At the vdW-DF3-opt2 level, CaLaCoCu in C2 shows a density of electronic states g(E) within roughly 0.4 eV on either side of the Fermi level of 0.758 states/eV per atom.
According to PBEsol, Cd₃Hg₂S₄Te in Imm2 (ε_biax = +3% in the (100) plane, all other strains zero) has a lowest ω_opt(Γ) (< 0 if imaginary) of 20.68 1/cm.
According to r2SCAN, Ca₂Cu₄GeP₃ in P-4m2 has an interband ε2 averaged over 800–2500 nm of 28.
According to r2SCAN with HSE06 band edges, substitutional N on the O site (N_O) in moganite (SiO₂) in C2/c (8f site at (0.21, 0.43, 0.69)) has a (0/1+) defect level above the top of the valence band of 1.35 eV, a donor ionization energy (0/1+) of 6.42 eV, an acceptor ionization energy (1-/0) of 3.72 eV and a (1-/0) defect level below the bottom of the conduction band of 4.05 eV.